First-principles data

Be2Cs2S3 (C2/c, No. 15); r2SCAN+rVV10; E_hull: 23 meV atom⁻¹; E_coh: 3.97 eV per atom; crystal density: 3.15 g/cm³
KBeF3 (P212121); r²SCAN; E_hull: 0.0 meV atom⁻¹; E_coh: 4.84 eV per atom; crystal density: 2.40 g/cm³
C15H18N4 (P-1, No. 2); r2SCAN+rVV10; E_hull: 173 meV atom⁻¹; E_coh: 4.82 eV per atom; crystal density: 1.34 g/cm³
Be3GdAs3 (R-3, No. 148); r²SCAN; E_hull: 0.0 meV atom⁻¹; E_coh: 4.07 eV per atom; crystal density: 5.35 g/cm³
C15H13N3O2S (P-1, No. 2); r2SCAN+rVV10; E_hull: 269 meV atom⁻¹; E_coh: 5.04 eV per atom; crystal density: 1.49 g/cm³
TmDyNa2Se4 (P2/m, No. 10); r2SCAN+rVV10 (remark: 4f levels left out); E_hull: 1 meV atom⁻¹; crystal density: 5.83 g/cm³
Ag3Rb2CsSb2 (R-3m, No. 166); r2SCAN+rVV10; E_hull: 0.0 meV atom⁻¹; E_coh: 2.61 eV per atom; crystal density: 5.38 g/cm³; formation energy with SOC: -0.415 eV per atom
TlKGeSe2S (C2/m, No. 12); r2SCAN+rVV10; E_hull: 0.0 meV atom⁻¹; E_coh: 3.40 eV per atom; crystal density: 4.84 g/cm³; formation energy with SOC: -0.737 eV per atom
CuKSe (Cmcm, No. 63); r2SCAN+rVV10; E_hull: 29 meV atom⁻¹; E_coh: 3.37 eV per atom; crystal density: 3.48 g/cm³
Mo2V4O13 (P1, No. 1); r2SCAN+U; E_hull: 101 meV atom⁻¹; crystal density: 4.25 g/cm³
BaCoTeO5 (C2/c); r2SCAN+U; E_hull: 32 meV atom⁻¹; crystal density: 5.79 g/cm³; formation energy with SOC: -1.827 eV per atom
PuScFrSe5 (Cmcm, No. 63); r2SCAN+rVV10; E_hull: 0.0 meV atom⁻¹; crystal density: 6.46 g/cm³; formation energy with SOC: -1.581 eV per atom